orthorhombic Y3AlO6 (space group Cmc21, no. 36) by r2SCAN meta-GGA => lattice thermal conductivity along the b axis at 300 K (BTE, r2SCAN) 4.03 W/(m K), lattice thermal conductivity along [001] at 300 K obtained by solving the BTE with r2SCAN force constants 6.62 W/(m K), κ-weighted median phonon MFP (r2SCAN, BTE, 300 K) 41.6 nm, κL (avg., isotopically pure, 300 K, r2SCAN-BTE) 5.32 W/(m K), four-phonon scattering rate of heat-carrying phonons normalized to their total rate at 300 K (Boltzmann equation, r2SCAN functional) 5.3 %, r2SCAN-BTE phonon thermal conductivity at 300 K, maximised over all directions 6.62 W/(m K)